First-principles data

| Crystal | Symmetry | Method | Result |
|---|---|---|---|
| Y6Ge3Se2S | C2/m | PET-OMAD-S (machine-learned potential) | cell volume V 565.4 Å³; number of formula units Z 2 |
| LiNbVO3 | P63mc | r2SCAN meta-GGA | cell volume V 117.2 Å³; number of formula units Z 2; volume per atom 9.770 Å³ |